Task: estimate the CHGNet 0.3.0 (machine-learned potential) result for RhCo3 (P-6m2) (+1% uniaxial strain along [0001]).
Answer: mean atomic volume 12.0 Å3/atom

Task: estimate the MACE-MPA-0 (machine-learned potential) result for Y₂MnGa₃ (P6₃/mmc).
Answer: mean atomic volume 19.1 Å3/atom

Task: estimate the r²SCAN result for Ba3LaTa3O12 (R3m).
Answer: largest electronic linear electro-optic coefficient r^el 0.42 pm/V

Q: What does r²SCAN give for Ag8Al7TcF32 (P-1)?
A: The total magnetic moment per atom is 0.08 μ_B/atom.

In the lab, SnO (P4/nmm) shows a surface electron affinity of 3.8 eV (printed film about 4 nm thick, UPS).
Task: estimate the r²SCAN+D3(BJ)-ATM result for the (0 1 0) surface plane of tin monoxide (P2₁2₁2₁) (13.6-Å-thick slab).
Answer: surface EA 3.66 eV

Task: estimate the r²SCAN+rVV10 result for Ba₂ThI₈ (C2/m).
Answer: mean Ba Bader volume 29.4 Å3, mean Th Bader volume 22.9 Å3 and mean I Bader volume 52.7 Å3

Q: What does HSE give for Lu5B9O21 (P2/c)?
A: The calculated direct band gap is 6.74 eV.

Q: What does r²SCAN + SOC give for negative charge carriers (e⁻) in ordered CdSe₀.₂S₀.₈ (R3m)?
A: The Seebeck coefficient at 600 K and a carrier concentration of 1e+18 cm⁻³ is -341 μV/K, the Seebeck coefficient at 600 K and a carrier concentration of 1e+19 cm⁻³ is -160 μV/K and the Seebeck coefficient at 600 K and a carrier concentration of 1e+20 cm⁻³ is -51 μV/K.

Q: What does DFT-LDA give for ordered Cd₀.₂₅Hg₀.₇₅Te (Amm2)?
A: The lowest zone-centre optic mode frequency (negative when imaginary) is 19.11 cm⁻¹.

Q: What does r²SCAN give for RbCrS₂ (R3m) ((101̄0) plane strained biaxially by -2%)?
A: The lowest zone-centre optic mode frequency (negative when imaginary) is 92.15 cm⁻¹.

Q: What does DFT-LDA give for In₂GaNSb₂ (P3m1) ((112̄0) plane strained biaxially by +3%)?
A: The DOS within ~0.2 eV of EF is 0.252 states/eV per atom, the strain energy per atom is 13.62 meV/atom and the mean in-plane normal stress in the tension-positive convention is 2.671 GPa.

Q: What does r²SCAN+U give for Ni₂MnSnO₆ (R3)?
A: The unsigned on-site spin magnetic moment (Ni, w/ SOC) is 1.67 μ_B, the unsigned on-site spin magnetic moment (Mn, w/ SOC) is 2.68 μ_B and the spin contribution to the total magnetic moment with SOC is 3.00 μB per formula unit.

Q: What does r²SCAN with HSE06 band edges give for YPt₃ on diamond(111) (remark: this method failed its lab check)?
A: The n-type Schottky barrier height is 4.16 eV and the p-type Schottky barrier height is 1.14 eV.

Task: estimate the r²SCAN result for YMg2Cu3 (P63/mmc).
Answer: number of 4d electrons per yttrium atom in filled states 2.5, occupied Y 4d band centre relative to EF -2.00 eV, number of 3d electrons per copper atom in filled states 9.8 and occupied Cu 3d band centre relative to EF -3.13 eV

Q: What does r²SCAN give for Y₂Ni₄CuP₃ (P4̄m2)?
A: The ε2^inter(0.5 eV) is 65, the ε2^inter(0.75 eV) is 39, the ε2^inter(1 eV) is 29, the ε2^inter(1.25 eV) is 20, the ε2^inter(1.5 eV) is 20 and the ε2^inter(2 eV) is 12.

Q: What does r²SCAN+U give for CoSbAsO₆ (P3̄1c)?
A: The maximum phonon wavenumber is 731 cm⁻¹, the phonon band centre is 416 cm⁻¹, the Debye temperature from the mean phonon frequency is 798 K, the largest phonon band gap is 19 cm⁻¹, the ZPE is 77.4 meV/atom and the specific heat cv at 298 K is 0.451 kJ/(kg K).